| Compound | Space group | Case | Method | LDA energy relative to the mixture of competing phases [meV/atom] |
|---|---|---|---|---|
| Ta5Al3C | No. 193 | compare: mixture | LDA against the same mixture relaxed again | 40 |